monoclinic C13H6Cl2N3O2 in #14, (001) plane strained biaxially by -1.5%; HSE06+D3; longest distance from N to its first shell of neighbours 1.157 Å
orthorhombic Ga2InN6Sc3 in #38, (001) plane strained biaxially by +2%; r2SCAN; longest distance from N to its first shell of neighbours 2.332 Å; strain normal to the (001) plane -2.077 %
triclinic C9H9NO2 in #2, (001) plane strained biaxially by +2.4%; HSE06+D3; longest distance from N to its first shell of neighbours 1.024 Å; strain normal to the (001) plane -1.989 %
La2Ni4Sb2CN in C2/m, +0.75% uniaxial strain along [010]; r2SCAN; longest distance from N to its first shell of neighbours 1.898 Å; mean transverse strain -0.241 %